Computed values

Nb6MoZn (space group I4/mmm); r²SCAN; bulk resistivity times mean free path along the axis where the product is largest: 10.7 ×10⁻¹⁶ Ω m²
tetragonal TiV$_{2}$Mo$_{5}$ (space group No. 139); r²SCAN; bulk resistivity times mean free path along the axis where the product is largest: 6.52 ×10⁻¹⁶ Ω m²
trigonal ordered Zr$_{0.5}$Ti$_{0.5}$Cr$_{2}$ (space group No. 164); r²SCAN; bulk resistivity times mean free path along the axis where the product is largest: 20.5 ×10⁻¹⁶ Ω m²
rhombohedral Y$_{3}$MgRh$_{8}$ (space group No. 160); r²SCAN; bulk resistivity times mean free path along the axis where the product is largest: 16.7 ×10⁻¹⁶ Ω m²
tetragonal Hf$_{2}$IrB$_{2}$ (space group No. 127); r²SCAN; bulk resistivity times mean free path along the axis where the product is largest: 23.7 ×10⁻¹⁶ Ω m²
Ni5PtAl6 (space group Cmmm); r²SCAN; bulk resistivity times mean free path along the axis where the product is largest: 9.48 ×10⁻¹⁶ Ω m²
tetragonal Ti$_{2}$Ni$_{2}$Cu$_{2}$GaAl (space group No. 115); r²SCAN; bulk resistivity times mean free path along the axis where the product is largest: 17.3 ×10⁻¹⁶ Ω m²
hexagonal BaLa$_{5}$Sn$_{3}$ (space group No. 193); r²SCAN; bulk resistivity times mean free path along the axis where the product is largest: 57.7 ×10⁻¹⁶ Ω m²; charge-current spin polarization P$_{j}$: 2 %
tetragonal Sc$_{8}$Sb (space group No. 139); r²SCAN; bulk resistivity times mean free path along the axis where the product is largest: 29.2 ×10⁻¹⁶ Ω m²
tetragonal Ca$_{4}$MgPd$_{3}$ (space group No. 140); r²SCAN; bulk resistivity times mean free path along the axis where the product is largest: 28.9 ×10⁻¹⁶ Ω m²
double perovskite Sr$_{2}$FeIrO$_{6}$ (space group No. 12); r2SCAN+U; bulk resistivity times mean free path along the axis where the product is largest: 29.8 ×10⁻¹⁶ Ω m²; charge-current spin polarization P$_{j}$: -100 %
monoclinic In$_{4}$Sn$_{3}$Bi$_{2}$ (space group No. 12); r2SCAN+rVV10; bulk resistivity times mean free path along the axis where the product is largest: 16.6 ×10⁻¹⁶ Ω m²